DFT results

## Zr2MgIn (Pmmm)
LAK results
conventional cell volume: 91.86 Å³
number of atoms in the cell: 4

## ordered Si0.5Sn0.5 (R3m)
GFN1-xTB (tight binding) results
conventional cell volume (hexagonal axes, 42 atoms): 1154 Å³

## Be2C3 (Pnnm)
HSE results
conventional cell volume: 81.13 Å³
number of atoms in the cell: 10
volume per atom: 8.113 Å³

## InHF2 (P4/mmm)
GGA-PBEsol results
conventional cell volume: 65.34 Å³
number of atoms in the cell: 4

## CdNiVO4 (Imma)
r²SCAN results
conventional cell volume: 320.6 Å³
number of atoms in the cell: 28
volume per atom: 11.45 Å³

## Cs3NaSc2Cl9 (P-3m1)
r2SCAN+rVV10 results
conventional cell volume: 417.9 Å³
number of atoms in the cell: 15

## Al4In7GaN12 (P3m1)
GGA-PBEsol results
conventional cell volume: 321.2 Å³
number of atoms in the cell: 24

## ScMg2ZrCu2Au2 (P-4m2)
r²SCAN results
conventional cell volume: 138.9 Å³
number of atoms in the cell: 8
volume per atom: 17.36 Å³

## orpiment (arsenic trisulfide)
r2SCAN0 results
conventional cell volume: 520.4 Å³
number of atoms in the cell: 20

## niobium monoboride (NbB) (I41/amd)
HSE results
conventional cell volume (Z = 8): 180.2 Å³

## Ba2NiTiO6 (R-3m)
r2SCAN+rVV10 results
conventional cell volume (hexagonal axes, 90 atoms): 1173 Å³
volume per atom: 13.03 Å³

## TaTi2MoP4 (Pmm2)
r2SCAN+D3(BJ)-ATM results
conventional cell volume (Z = 1): 121.2 Å³

## Hf3S5Se (P3m1)
PBE+D3(BJ) results
conventional cell volume (Z = 1): 198.7 Å³
volume per atom: 22.08 Å³

## Y4ZnI5 (C2/m)
r2SCAN+rVV10 results
conventional cell volume: 663.0 Å³
number of formula units Z: 2

## YPd6Sb (P4/mmm)
MACE-MPA-0 (machine-learned potential) results
conventional cell volume (Z = 1): 137.4 Å³

## ordered Cd0.6Mg0.4S0.8Se0.2 (Imm2)
GGA-PBEsol results
conventional cell volume (20 atoms): 389.1 Å³